{"formula": "trigonal barium disilicide (BaSi2)", "case": "at p = 0.5 GPa", "xc": "PBEsol", "lowest zone-center optical phonon frequency (negative if imaginary) [cm⁻¹]": 147.1, "α_V/3 (300 K) [×10⁻⁶ K⁻¹]": 10.03, "α_⊥c(300 K) [×10⁻⁶ K⁻¹]": 11.89, "linear expansion coefficient α_∥c at 300 K [×10⁻⁶ K⁻¹]": 6.311, "mode-averaged Grüneisen parameter at T = 300 K": 1.127, "heat capacity at constant pressure (300 K) [J/(mol K)]": 69.54, "experimental value": "BaSi2 (Pnma) at ambient pressure: linear thermal expansion coefficient = 8.4 10⁻⁶/K (300 to 1373 K), linear thermal expansion coefficient = 8.2 10⁻⁶/K (293 to 923 K)"}
{"formula": "GaAl5Sb6", "sg": "Pmm2", "xc": "r2SCAN", "lowest zone-center optical phonon frequency (negative if imaginary) [cm⁻¹]": 47.54, "α_V/3 (300 K) [×10⁻⁶ K⁻¹]": 4.602, "mode-averaged Grüneisen parameter at T = 300 K": 0.594, "heat capacity at constant pressure (300 K) [J/(mol K)]": 275.2, "S_298.15 [J/(mol K)]": 401.3}
{"formula": "TaCu2Al", "sg": "P4/mmm", "xc": "PET-OMAD-S (machine-learned potential)", "lowest zone-center optical phonon frequency (negative if imaginary) [cm⁻¹]": 123.8, "α_V/3 (300 K) [×10⁻⁶ K⁻¹]": 12.55, "mode-averaged Grüneisen parameter at T = 300 K": 1.975, "heat capacity at constant pressure (300 K) [J/(mol K)]": 95.36, "S_298.15 [J/(mol K)]": 131.68}
{"formula": "PtNiSi4", "sg": "R-3m", "xc": "PET-OMAD-S (machine-learned potential)", "lowest zone-center optical phonon frequency (negative if imaginary) [cm⁻¹]": 75.27, "α_V/3 (300 K) [×10⁻⁶ K⁻¹]": 11.33, "mode-averaged Grüneisen parameter at T = 300 K": 2.000, "heat capacity at constant pressure (300 K) [J/(mol K)]": 134.40, "S_298.15 [J/(mol K)]": 155.70}